DFT results

Compound & Space group & Case & Theory & Electronic heat capacity coefficient γ [mJ/(mol K²)] \\
\hline
orthorhombic LaIrRh & Imma, orthorhombic & - & PBEsol+DMFT & 3.267 \\
monoclinic Ni$_3$Pb$_4$ & C2/m, monoclinic & - & PBEsol+DMFT & 11.382 \\
Mo2As3 & C2/m & +1% uniaxial strain along [001] & PBEsol+DMFT & 4.815 \\
orthorhombic Ti$_4$CN$_3$ & Pmmm, orthorhombic & with the lattice vectors of Zr$_4$CN$_3$ & PBEsol+DMFT & 14.136 \\
orthorhombic CrAl & Pnma, orthorhombic & (010) face, d$_{slab}$ = 4.1 Å & PBEsol+DMFT & 12.832 \\
tetragonal RhNi$_4$ & I4/mmm, tetragonal & (001) plane strained biaxially by +2% & PBEsol+DMFT & 56.55 \\
tetragonal TaMn$_2$Ga & P4/mmm, tetragonal & +3.6% (001) biaxial strain, out-of-plane dimension fixed & PBEsol+DMFT & 47.88 \\
TiCoGe & P63/mmc & on the lattice of MnCoGe & PBEsol+DMFT & 8.451 \\
tetragonal W$_2$RuPt$_9$ & P4/mmm, tetragonal & - & PBEsol+DMFT & 33.42 \\
tetragonal Sc$_2$RuNi & P4/mmm, tetragonal & - & PBEsol+DMFT & 3.692 \\
TaNbZn2 & P4mm & - & PBEsol+DMFT & 10.104 \\
Pt2PdCu3 & P4/mmm & - & PBEsol+DMFT & 10.812 \\